Computed values

## ordered MgTe0.25Se0.75 [P-43m, no. 215], temperature: 300
DFT-r2SCAN results
phonon thermal conductivity along the c axis at 300 K from r2SCAN Boltzmann transport calculations: 14.84 W m-1 K-1

## Cs3MoSe3 [C2/m, no. 12]
r2SCAN+rVV10 results
E(VB) − E(VB−1): 0.00 eV

## monazite-type yttrium phosphate
DFT-r2SCAN results
electron effective mass m_n* (density of states): 2.1 m_e
effective density of states at the conduction band edge at 300 K: 7.5e+19 cm⁻³
energy distance from the lowest conduction band to the next: 0.00 eV
effective hole mass: 5.1 m_e
m_h* (DOS): 7.6 m_e
effective density of states in the valence band at 300 K: 5.3e+20 cm⁻³

## CaF6NiZn [P4_2nm, no. 102], at a temperature of 300 K
r2SCAN+U results
cutoff frequency for 50% of the phonon heat transport: 71 cm^-1
cutoff frequency for 90% of the phonon heat transport: 200 cm^-1

## AlGeNO2 [Cc, no. 9], temperature: 300, bands: hse06, carriers: electrons, doping: 19
phonons at Γ and the response to a field (r2SCAN) results
AMSET input static dielectric constant ε_0: 15.3
effective POP energy: 74 meV

## AuCu2Sc3 [P4/mmm, no. 123]
DFT-r2SCAN results
imaginary dielectric function ε_2 (interband only) at 0.5 eV: 81
imaginary dielectric function ε_2 (interband only) at 0.75 eV: 33
imaginary dielectric function ε_2 (interband only) at 1 eV: 14
imaginary dielectric function ε_2 (interband only) at 1.25 eV: 7.4
imaginary dielectric function ε_2 (interband only) at 1.5 eV: 7.3
imaginary dielectric function ε_2 (interband only) at 2 eV: 6.0

## BAs(001) with a Ru2Si overlayer
DFT-r2SCAN results
specific interface energy γ_i: 1.14 J/m^2

## Al5CoGd [P4/mmm, no. 123]
DFT-r2SCAN results
imaginary dielectric function ε_2 (interband only) at 0.5 eV: 52
imaginary dielectric function ε_2 (interband only) at 0.75 eV: 30
imaginary dielectric function ε_2 (interband only) at 1 eV: 21
imaginary dielectric function ε_2 (interband only) at 1.25 eV: 19
imaginary dielectric function ε_2 (interband only) at 1.5 eV: 20
imaginary dielectric function ε_2 (interband only) at 2 eV: 18

## Ag6AuSn [Pmm2]
DFT-r2SCAN results
DOS at E_F with SOC: 0.27 per eV per atom

## Cs2Sb4O11 [C2/m]
DFT-r2SCAN results
bulk modulus K: 89 GPa

## Al4Ca2CuPd [Amm2, no. 38]
PET-MAD-S 1.6 (machine-learned potential) results
G_H: 38.24 GPa
VRH Young's modulus: 93.99 GPa
Poisson's ratio ν_H in the Hill approximation: 0.229
aggregate compressional wave velocity V_P: 5.357 km s⁻¹
aggregate shear-wave velocity V_S: 3.177 km s⁻¹
Debye temperature Θ_D from the average sound velocity: 388.4 K

## Ba3Mn2O8 (barium manganate(V)) [R-3m, no. 166]
r2SCAN+U results
energy separation to the next valence band of the same spin: 0.13 eV

## Fe4WZn [F-43m, no. 216], Fe_{Zn}^{0} defect, 24-atom supercell, referenced to the pure elements
DFT-PBEsol results
formation energy E_f: -0.21 eV

## GaPdZr [P-6m2, no. 187]
DFT-PBEsol results
frequency of the lowest Γ-point optical mode (negative values denote imaginary frequencies): 99.67 cm^-1
ρ_ph(300 K) along c: 21.21 uOhm cm
electron-phonon coupling constant λ: 0.710
electron mean free path λ (300 K): 3.229 nm

## F6MnSn [R-3, no. 148], at a temperature of 300 K
r2SCAN+U results
lattice thermal conductivity: 3.6 W m-1 K-1
monoisotopic lattice thermal conductivity: 3.6 W m-1 K-1
phonon thermal conductivity for a grain size of 100 nm: 3.0 W m-1 K-1
lattice thermal diffusivity α_L: 1.5 mm²/s
C_V/V: 2.42 MJ/(m³ K)
heat-capacity-weighted anharmonic phonon linewidth as a percentage of frequency: 4.0

## Na2MgI2Br2 [Cmmm]
r2SCAN+rVV10 results
V/N: 30.6 A^3/atom